Calculated properties

compound; space group; functional; rms displacement at 298 K (Ba, a) [Å]; rms displacement at 298 K (Ba, b) [Å]; rms displacement at 298 K (Ba, c) [Å]; rms displacement at 298 K (Fe, a) [Å]; rms displacement at 298 K (Fe, b) [Å]; rms displacement at 298 K (Fe, c) [Å]
orthorhombic BaFe2Se3; No. 26; r2SCAN+rVV10; 0.117; 0.151; 0.162; 0.093; 0.105; 0.112